First-principles data

DFT-r2SCAN run on AuCu₂Zr₂ [No. 127] finished: unscreened intraband plasma energy = 3.61 eV, lowest of the three principal unscreened plasma energies = 2.60 eV, position of the lowest plasmon resonance = 14.78 eV, absorptance averaged over the solar spectrum in the opaque limit = 47 %, T_vis of a 10 nm film = 29 %, spectral extent of optical hyperbolicity = 0.00 eV
DFT-r2SCAN run on Mg₂RhZn₃ [No. 166] finished: volume-normalised absorption cross-section of a small spherical particle in water over 400–700 nm = 15 μm²/μm³, volume-normalised absorption cross-section of a small spherical particle in water over 700–1350 nm = 5.5 μm²/μm³
DFT-HSE06 run on Al₄CuRu [No. 124] (remark: doubtful) finished: average volume per atom = 16.6 Å³ per atom
r2SCAN+rVV10 shifted to the HSE06 gap run on Ag₂CsPSe₄ [No. 23] finished: refractive index in the long-wavelength limit = 2.41, clamped-ion dielectric permittivity ε(∞) = 5.79, RI at 589 nm = 2.60, static electronic birefringence = 0.138, 589 nm birefringence = 0.149, direct absorption edge (α = 1 μm⁻¹) = 2.66 eV
r2SCAN+D3(BJ) run on NiSe2 [P-3m1], +1.2% biaxial strain in the (0001) plane finished: lowest Γ-point phonon frequency excluding acoustic modes (imaginary reported as negative) = 130.9 cm⁻¹
DFT-HSE06 run on InGaZnO4 [P2/m], Mg on Zn's site next to a vacancy of In, an ordered alloy (remark: the host may rearrange around Mg_Zn–v_In(0); Mg_Zn–v_In can rearrange into a lower defect; the host may rearrange around v_In(0)) finished: binding energy (energy cost of separating the pair) for Mg(Zn)× + Va(In)× -> (Mg(Zn)–Va(In))× = -0.25 eV
PET-OMAD-S (machine-learned potential) run on Cl₂I₄Rb₂Zr [No. 12] finished: heat of formation = -1.56 eV per atom
r2SCAN+rVV10 with HSE06 band edges run on Ba₂BiMgSb [No. 36], Al(Mg) defect, in the growth regime where the defect forms most readily finished: energy of formation for net charge +1 with the electron chemical potential at the VBM = -0.27 eV, energy of formation for net charge 0 with the electron chemical potential at the VBM = 0.91 eV, energy of formation for net charge -1 with the electron chemical potential at the VBM = 2.27 eV
DFT-r2SCAN run on Co₂HfIr₂TaZn₂ [No. 115] finished: ρλ product along the least favorable axis = 20.5 ×10⁻¹⁶ Ω m²
DFT-r2SCAN run on CuGdSb₂ [No. 129] finished: net magnetization = 0.00 Bohr magnetons per atom
r2SCAN+rVV10 run on BiInS2 [P63/mmc] finished: net magnetization = 0.00 Bohr magnetons per atom
r2SCAN+U and HSE06 run on MnO₂Zn [No. 33] finished: max. thickness-shear k² = 17.9 %, largest effective transverse piezoelectric coefficient of a clamped film = 1.32 C/m², max. energy harvesting FoM = 20.1 GPa